DFT results

Crystal, Space group, Method, Result
Ag2InScSe3S, P1, r²SCAN, softest optical mode frequency at q = 0 (negative if unstable) 23.82 1/cm; average electronic part of the relative permittivity 6.641; directionally averaged long-wavelength refractive index 2.577
SrYGa, P4/nmm, MACE-MPA-0 (machine-learned potential), softest optical mode frequency at q = 0 (negative if unstable) 68.51 1/cm